crystal & symmetry & system & functional & average bond length at the dopant site (2 nearest neighbors) [Å] & volume change per atom [%] \\
\hline
CuC₂N₃ & Cmcm, No. 63 & Sc at the Cu position (Sc_Cu), 16.7% Sc & r²SCAN+D3(BJ) & 2.149 & -10.07 \\